Q: What does r2SCAN+U give for CsNi$_2$F$_8$ (cesium nickel fluoride) (P2/m, #10)?
A: The cell volume is 178.3 Å³ and the number of atoms in the cell is 11.

Q: What does r²SCAN give for the U-Ni-Al compound UNi$_4$Al (F$\bar{4}$3m, #216)?
A: The cell volume V (24 atoms) is 316.3 Å³.